Calculated properties

[r2SCAN+rVV10] GaLa₂As [Cmcm, orthorhombic]: DOS at E_F = 0.53 per eV per atom
[r²SCAN] Ag₂Pd₂Sr₃Ge₄ [Immm, orthorhombic]: DOS at E_F = 0.48 per eV per atom
[r²SCAN] Zn₆IrNiSr₂ [R-3m, rhombohedral]: DOS at E_F = 0.40 per eV per atom
[r²SCAN] CuPt₃Ca₂Ge₄ [P-4m2, tetragonal]: DOS at E_F = 0.40 per eV per atom